Calculated properties

Crystal, Space group, Functional, Hyperbolic bandwidth [eV], C*ab, Lightness index L*, CIE a*, Colour coordinate b*, Smallest principal plasma frequency ħω_p [eV]
trigonal Ca3Ag2Ge, "P-3m1, #164", r2SCAN, 0.00, 6, 77.6, 2, 6, 3.15